Calculated properties

At the r2SCAN+rVV10 with HSE06 band edges level, the GeS monolayer/ZrTe2 interface (remark: this method failed a lab check: a barrier's change between two contacts, against spectra) shows a Schottky barrier height for electrons of 1.776 eV and a Schottky barrier height for holes of 0.623 eV.

According to hybrid DFT (HSE06), C10H13BrO2 (P21, no. 4) has a theoretical energy band gap of 4.39 eV.

At the r2SCAN+rVV10 level, Br12 Ca7 Te1 (R-3, no. 148) shows a mean Ca Bader volume of 13.9 Å^3, a mean Te Bader volume of 44.9 Å^3 and a mean Br Bader volume of 43.1 Å^3.

According to DFT (r2SCAN), TaPt6Cu5 (Cmmm) has a Fermi-level DOS including spin-orbit effects of 0.33 per eV per atom and a cohesive energy Ec including the spin-orbit interaction of 5.19 eV atom⁻¹.

At the DFT (r2SCAN) level, B7 Mn1 Y3 (Cmcm, no. 63) shows a formation enthalpy of -0.63 eV atom⁻¹.

At the r2SCAN+rVV10 level, Ga2 Mg1 Te4 (I-4, no. 82) shows a formation energy relative to the convex hull of 0.0 meV atom⁻¹, a cohesion energy of 3.13 eV atom⁻¹, a density of 5.01 g/cm^3 and a formation energy E_f calculated with spin–orbit coupling (SOC) of -0.565 eV atom⁻¹.

At the DFT (r2SCAN) level, Be1 Cd2 Mg3 Se6 (P3m1, no. 156) shows an effective mass of electrons of 0.20 m_e.

At the BLYP level, Au2 S3 Se1 Sn1 Sr1 (P1, no. 1) (remark: doubtful: it includes the strain energy of another functional's geometry) shows a formation enthalpy of -0.72 eV atom⁻¹.